Calculated properties

| compound | theory | remark | result |
|---|---|---|---|
| LaGa2(10-12)/BaMg2P2(10-11) | r2SCAN+rVV10 | this method failed a lab check: work of separation | work per unit area to separate the interface into two free surfaces 1.05 J/m^2 |
| RuSb2(101)/FeF2(110) | r2SCAN+rVV10 | - | work per unit area to separate the interface into two free surfaces 0.91 J/m^2; closest atomic contact across the interface 2.30 Å; interface dipole Δ -0.06 eV |